Computed values

crystal; space group; theory; result
Ti5Mo4Pd; P4/mmm; DFT (r2SCAN); "Fermi-level DOS projected onto Ti 3d orbitals (per eV per Ti atom) 1.10; Fermi-level DOS projected onto Mo 4d orbitals (per eV per Mo atom) 1.26; Fermi-level DOS projected onto Pd 4d orbitals (per eV per Pd atom) 0.17"
MoAs; P4/nmm; DFT (r2SCAN); V/N 15.6 A^3/atom
orthorhombic NiScSi2; Cmcm; DFT (r2SCAN); "EFG tensor eigenvalue Vzz for Sc 2.51 ×10²¹ V/m²; quadrupole asymmetry parameter for scandium 0.25; abs(CQ) for Sc 13.4 MHz; highest nuclear quadrupole resonance frequency of scandium 2.85 MHz; EFG tensor eigenvalue Vzz for Ni -0.80 ×10²¹ V/m²; quadrupole asymmetry parameter for nickel 0.09"
monoclinic IrMn2Br8; C2/m; r2SCAN+U+rVV10; calculated band gap with SOC 0.00 eV